LaScNi2Ge2 in P-3m1
functional: r2SCAN
shear modulus of elasticity: 63.6 GPa
Young modulus: 160 GPa
ν: 0.26
D_calc: 6.82 g/cm^3
hydrostatic bulk modulus: 109 GPa
universal anisotropy index (5G_V/G_R + K_V/K_R − 6): 0.35

Ca3 Ga8 Pd3 in Immm
functional: r2SCAN
shear modulus of elasticity: 46.2 GPa
Young modulus: 115 GPa
ν: 0.25
D_calc: 6.36 g/cm^3
hydrostatic bulk modulus: 75.9 GPa
universal anisotropy index (5G_V/G_R + K_V/K_R − 6): 0.12

Au3 Mg1 Sr2 Zn4 in P4̄m2
functional: r2SCAN
shear modulus of elasticity: 20.9 GPa
Young modulus: 56.6 GPa
ν: 0.35
D_calc: 8.17 g/cm^3
hydrostatic bulk modulus: 63.7 GPa
universal anisotropy index (5G_V/G_R + K_V/K_R − 6): 0.29

Au1 Co1 Se2 in R3̄m
functional: r2SCAN
shear modulus of elasticity: 35.2 GPa
Young modulus: 93.8 GPa
ν: 0.33
D_calc: 8.72 g/cm^3
hydrostatic bulk modulus: 86.8 GPa
universal anisotropy index (5G_V/G_R + K_V/K_R − 6): 3.0